Simulation summary

When GaHf₃N₅ (space group Pm) is calculated with DFT-r2SCAN, the volumetric mass density is 9.76 g/cm^3, the E_compound − E_competing phases is 31 meV/atom, the cohesive energy is 6.67 eV per atom and the density of states at the Fermi level is 0.04 per eV per atom.
We ran r²SCAN+U on CaYPuO₆ (space group P3̄1c) and found that its E_VBM − E_VBM(opposite spin) is 0.11 eV and its fully spin-polarised energy range at the bottom of the conduction band is 0.20 eV.
We ran DFT-r2SCAN on Sr₂NiPtN (space group P4/mmm) and found that its width of the energy range where the principal components of Re ε differ in sign is 0.40 eV and its mean ε2 over 800–2500 nm (interband only, no Drude term) is 11.
When Sc₇Cr₈RhTe₈O₄₈ (space group P1̄) is calculated with r²SCAN+U, the formation energy per atom is -2.2 eV per atom.
We ran DFT-r2SCAN on FeNi7 (space group Fm-3m) and found that its elastic constant C11 is 300 GPa, its elastic constant C12 is 172 GPa and its elastic constant C44 is 143 GPa.
We ran DFT-r2SCAN on Mo₀.₇₄Si₀.₂₆ amorphous alloy (remark: a learned potential made the glass; this method failed its lab check) and found that its thermal conductivity at 600 K is 10.7 W/(m K).
We ran DFT-HSE06 on aluminum-site indium in amorphous aluminum-silicon-oxygen (25 at.% Al, 12.5 at.% Si and 62.5 at.% O) (mean value for the sites sampled) (remark: this method failed its lab check; a learned potential made the glass; HSE06 spreads holes too much in silica) and found that its Anderson effective correlation energy U for the -1 charge state is -0.51 eV.
When In₄N₂PAs (space group Cm) is calculated with MS-B86bl (remark: doubtful: it includes the strain energy of another functional's geometry), the formation energy per atom is 0.2 eV per atom.
When LiSi₂As₃ (space group Cmc2₁) is calculated with DFT-r2SCAN, the G is 32 GPa and the modulus of elasticity in tension is 80 GPa.
We ran r²SCAN+rVV10 on the face-centered cubic Pb (100)/monoclinic Sb₂AsS₂ (201̄) interface (remark: this method failed a lab check: work of separation) and found that its work per unit area to separate the interface into two free surfaces is 0.514 J m-2.
We ran r²SCAN+U on BaCoWO6 (space group C2) and found that its electron effective mass is 15.00 m₀.
When Ba2PtCuZn6 (space group R-3m) is calculated with HSE12s, the calculated bandgap is 0.0 eV.